When orthorhombic Ga3CdBa (#22) is calculated with PBEsol, the unit-cell volume (Z = 4) is 458.7 Å³ and the volume per atom is 22.94 Å³.
When MgMoCo (P4/nmm) is calculated with r²SCAN, the volume of the unit cell is 94.74 Å³ and the number of formula units Z is 2.